r2SCAN run on TiBaN2 (P4/nmm, no. 129) finished: cell volume (Z = 2) = 127.8 Å³, volume per atom = 15.97 Å³
r2SCAN0 run on Hg11Ca9O20 (P-1, no. 2) finished: cell volume = 866.4 Å³, number of atoms in the cell = 40
r2SCAN+rVV10 run on NiBi8Ge7Se20 (P3m1, no. 156) finished: cell volume (Z = 1) = 925.6 Å³
PBEsol run on Al4GaP4Sb (R3m, no. 160) finished: cell volume (hexagonal axes) = 658.0 Å³, number of formula units Z = 3